DFT results

Formula  Symmetry  Functional  Remark  Result
triclinic C8H22N8NiO10  No. 2  r2SCAN+rVV10  -  stiffness coefficient c11 68.4 GPa; stiffness coefficient c12 25.6 GPa; stiffness coefficient c13 24.8 GPa; stiffness coefficient c22 35.4 GPa; stiffness coefficient c23 21.6 GPa; stiffness coefficient c33 47.5 GPa
tetragonal La3Ag2 intermetallic  No. 139  r2SCAN meta-GGA  -  stiffness coefficient c11 63.8 GPa; stiffness coefficient c12 29.1 GPa; stiffness coefficient c13 28.6 GPa; stiffness coefficient c33 53.8 GPa; stiffness coefficient c44 24.6 GPa; stiffness coefficient c66 20.2 GPa
tetragonal SrTiRh intermetallic  No. 129  r2SCAN meta-GGA  -  stiffness coefficient c11 67.3 GPa; stiffness coefficient c12 58.0 GPa; stiffness coefficient c13 21.2 GPa; stiffness coefficient c33 17.8 GPa; stiffness coefficient c44 16.6 GPa; stiffness coefficient c66 26.7 GPa
tetragonal VNiAu intermetallic  No. 107  r2SCAN meta-GGA  elastically unstable  stiffness coefficient c11 193 GPa; stiffness coefficient c12 197 GPa; stiffness coefficient c13 144 GPa; stiffness coefficient c33 266 GPa; stiffness coefficient c44 99.9 GPa; stiffness coefficient c66 146 GPa